DFT (r2SCAN) predicts that Hf2OsB2 [P4/mbm] has a ρ_calc of 14.80 g/cm3, an energy relative to the most stable decomposition products of 61 meV per atom, a cohesive energy Ec of 7.54 eV/atom and a DOS at the Fermi level of 0.20 per eV per atom. r2SCAN+rVV10 gives YbAgSb2 [P4/nmm] a ρ_calc of 9.11 g/cm3, an energy relative to the most stable decomposition products of -25 meV per atom, a cohesive energy Ec of 3.37 eV/atom and a DOS at the Fermi level of 0.66 per eV per atom. DFT (r2SCAN) predicts that LiLaGeS4 [P2_1] has a ρ_calc of 3.28 g/cm3 and a cohesive energy Ec of 4.45 eV/atom. DFT (PBE) gives Ga3S3Br2Cl [P2_1] a ρ_calc of 2.55 g/cm3, an energy relative to the most stable decomposition products of -2 meV per atom and a cohesive energy Ec of 3.19 eV/atom. DFT (r2SCAN) predicts that Ba3Y2O6 [I4/mmm] has a ρ_calc of 5.54 g/cm3, an energy relative to the most stable decomposition products of 48 meV per atom and a cohesive energy Ec of 6.09 eV/atom. r2SCAN+rVV10 predicts that Rb2AgP [Cmcm] has a ρ_calc of 4.23 g/cm3, an energy relative to the most stable decomposition products of -55 meV per atom and a cohesive energy Ec of 2.51 eV/atom. DFT (r2SCAN) predicts that Rb4Ge9 [I4mm] has a ρ_calc of 3.77 g/cm3, an energy relative to the most stable decomposition products of -8 meV per atom and a cohesive energy Ec of 3.09 eV/atom. r2SCAN+U predicts that CrRuO4 [I4_1md] has a ρ_calc of 5.86 g/cm3 and a DOS at the Fermi level of 0.066 per eV per atom. DFT (r2SCAN) predicts that BaNi2 [P2_1/m] has a ρ_calc of 4.97 g/cm3, an energy relative to the most stable decomposition products of 65 meV per atom, a cohesive energy Ec of 3.73 eV/atom and a DOS at the Fermi level of 0.90 per eV per atom. DFT (r2SCAN) predicts that Th2CuCH2 [Immm] has a ρ_calc of 9.54 g/cm3, an energy relative to the most stable decomposition products of 143 meV per atom, a cohesive energy Ec of 5.06 eV/atom and a DOS at the Fermi level of 0.30 per eV per atom. DFT (PBEsol) predicts that Heusler MgNi2In has a ρ_calc of 7.511 g/cm3, an average nearest-neighbor distance ⟨dNN⟩ of 2.641 Å, an a-axis length of 6.099 Å and an In-site bond length averaged over the 8 nearest neighbours of 2.641 Å. As measured, it has a = 6.167 Å (Cu2MnAl type). DFT (r2SCAN) predicts that MnCoIrGe [R-3m] has a ρ_calc of 12.18 g/cm3, an energy relative to the most stable decomposition products of 30 meV per atom, a cohesive energy Ec of 5.06 eV/atom and a DOS at the Fermi level of 0.36 per eV per atom.